DFT results

DFT (PBE) run on GeHf5N8 (Pm) finished: volume of the conventional unit cell (14 atoms) = 216.9 Å³, volume per atom = 15.49 Å³
r2SCAN+rVV10 run on Mn2CrTe6 (C2/m, #12) finished: volume of the conventional unit cell (Z = 2) = 475.7 Å³
PET-OMat-S (machine-learned potential) run on Ti3Ta3Al2 (R32, #155) finished: volume of the conventional unit cell (hexagonal axes, Z = 3) = 411.2 Å³
DFT (r2SCAN) run on Sr2Al2Si (C2/m, #12) finished: volume of the conventional unit cell (Z = 4) = 557.8 Å³, volume per atom = 27.89 Å³
Stillinger-Weber (force field) run on Hg3STe2 (P3m1, #156) finished: volume of the conventional unit cell (Z = 1) = 183.1 Å³, volume per atom = 30.52 Å³
PBE+D3(BJ) run on skippenite (Bi2Se2Te) finished: volume of the conventional unit cell (hexagonal axes) = 448.9 Å³, number of formula units Z = 3
r2SCAN+rVV10 run on SrLa3SbSe3 (Pm-3m) finished: volume of the conventional unit cell = 243.6 Å³, number of formula units Z = 1
DFT (r2SCAN) run on La3Cu2Sn7 (Cmmm, #65) finished: volume of the conventional unit cell (Z = 2) = 613.9 Å³
DFT (r2SCAN) run on Ta2CoNiH3 (Cm) finished: volume of the conventional unit cell (Z = 2) = 130.5 Å³
DFT (r2SCAN) run on BaCaMg2In2 (P-3m1) finished: volume of the conventional unit cell = 187.7 Å³, number of formula units Z = 1, volume per atom = 31.29 Å³
PET-MAD-S 1.6+D3(BJ) (machine-learned potential) run on Rb2PdF3Br (Amm2, #38) (remark: doubtful: it relaxed to a cell whose proportions differ from the given one's by over 8%) finished: volume of the conventional unit cell = 303.6 Å³, number of atoms in the cell = 14
PET-MAD-S 1.6 (machine-learned potential) run on MgLaIrGe2 (I-4m2, #119) finished: volume of the conventional unit cell = 196.2 Å³, number of formula units Z = 2, volume per atom = 19.62 Å³
DFT (r2SCAN) run on Ba2Sn(AsO4)2 (R-3m) finished: volume of the conventional unit cell (hexagonal axes, Z = 3) = 595.5 Å³
PET-OMAD-S (machine-learned potential) run on NbVCu2Ge4 (P4mm, #99) finished: volume of the conventional unit cell = 114.4 Å³, number of formula units Z = 1
PBE0 run on HfMoSb4 (Cm, #8) finished: volume of the conventional unit cell (Z = 2) = 271.4 Å³
DFT (PBE) run on HgSrN (P42/mmc) finished: volume of the conventional unit cell (Z = 2) = 135.3 Å³
GFN1-xTB (tight binding) run on In4AlP5 (Imm2, #44) finished: volume of the conventional unit cell = 506.3 Å³, number of formula units Z = 2
r2SCAN+rVV10 run on K2Sc2NpSe6 (C2/m) finished: volume of the conventional unit cell (22 atoms) = 634.5 Å³
EAM (force field) run on Pt3Co3Al2 (Pmmm, #47) (remark: doubtful: it relaxed to a cell whose proportions differ from the given one's by over 8%) finished: volume of the conventional unit cell (8 atoms) = 108.4 Å³
BLYP run on Cd3ZnTe4 (P-4m2) finished: volume of the conventional unit cell = 299.6 Å³, number of formula units Z = 1, volume per atom = 37.45 Å³
DFT (r2SCAN) run on LiNbCoGa (F-43m) finished: volume of the conventional unit cell = 203.7 Å³, number of atoms in the cell = 16
DFT (PBEsol) run on ZrTa3Si4C8 (P1) finished: volume of the conventional unit cell (Z = 1) = 190.0 Å³
DFT (r2SCAN) run on Sn3WO6 (P1, #1) finished: volume of the conventional unit cell (20 atoms) = 318.2 Å³
DFT (r2SCAN) run on Si-XII finished: volume of the conventional unit cell (hexagonal axes, 24 atoms) = 437.8 Å³, volume per atom = 18.24 Å³
PET-OMat-S (machine-learned potential) run on Ta4Au (Fmmm, #69) finished: volume of the conventional unit cell = 360.8 Å³, number of formula units Z = 4
CHGNet 0.3.0 (machine-learned potential) run on MnVO4 (Pmc21) finished: volume of the conventional unit cell = 134.2 Å³, number of formula units Z = 2
HSE06+D3 run on PbHg2S2O6F8 (P-3) finished: volume of the conventional unit cell = 292.0 Å³, number of formula units Z = 1
DFT (r2SCAN) run on RaO (P63/mmc) finished: volume of the conventional unit cell = 109.7 Å³, number of formula units Z = 2, volume per atom = 27.43 Å³
BEEF-vdW run on Ta3Ag (P4/mmm, #123) finished: volume of the conventional unit cell (4 atoms) = 73.29 Å³, volume per atom = 18.32 Å³
AM05 run on Na6CSe (R-3m, #166) finished: volume of the conventional unit cell (hexagonal axes) = 645.7 Å³, number of formula units Z = 3
DFT (PBEsol) run on Ru2Ta2C3 (P-1, #2) finished: volume of the conventional unit cell (7 atoms) = 81.22 Å³
PET-OMAD-S (machine-learned potential) run on Sc2YInO6 (R3, #146) finished: volume of the conventional unit cell (hexagonal axes) = 372.9 Å³, number of formula units Z = 3